Computed values

Q: What does r2SCAN give for Th4Ni3Rh [P21/m]?
A: The volume of the conventional unit cell (Z = 2) is 349.3 Å³ and the volume per atom is 21.83 Å³.

Q: What does r2SCAN give for Nb4Ni3Si4 [Pm]?
A: The conventional cell volume (11 atoms) is 157.1 Å³.